Simulation summary

We ran SevenNet-l3i5 (machine-learned potential) on RuAuBi2O6 in R3 and found that its volume of the conventional unit cell (hexagonal axes) is 453.1 Å³ and its number of formula units Z is 3.
When CdHg4S2Se3 in Imm2 is calculated with PET-OMAD-S (machine-learned potential), the volume of the conventional unit cell is 544.8 Å³ and the number of formula units Z is 2.
We ran r²SCAN+rVV10 on Mg3SnO in Pm-3m and found that its volume of the conventional unit cell (Z = 1) is 81.39 Å³.
When Zr5AlPb3 in P63/mcm is calculated with r2SCAN, the volume of the conventional unit cell is 400.9 Å³ and the number of atoms in the cell is 18.
When Ni5PdSb2 in I-4m2 is calculated with r2SCAN, the volume of the conventional unit cell is 212.3 Å³ and the number of atoms in the cell is 16.
We ran r²SCAN+U on Sr2Ni(PO4)2 in P21/c and found that its volume of the conventional unit cell (78 atoms) is 1044 Å³.
When PbO (lead monoxide) in Cmcm is calculated with r²SCAN+rVV10, the volume of the conventional unit cell is 152.9 Å³ and the number of atoms in the cell is 8.
When V6CuAg3 in Amm2 is calculated with N12, the volume of the conventional unit cell (20 atoms) is 284.8 Å³.
We ran PBEsol on TaBiV2O10 in Amm2 and found that its volume of the conventional unit cell is 443.6 Å³ and its number of formula units Z is 2.
We ran r2SCAN on MoMn2GeN in P4/mmm and found that its volume of the conventional unit cell is 63.25 Å³ and its number of formula units Z is 1.
We ran PET-MAD-S 1.6 (machine-learned potential) on In (indium metal) in Im-3m and found that its volume of the conventional unit cell is 52.85 Å³ and its number of atoms in the cell is 2.
We ran vdW-DF-cx on B2 CoGa in Pm-3m and found that its volume of the conventional unit cell is 23.51 Å³ and its number of formula units Z is 1.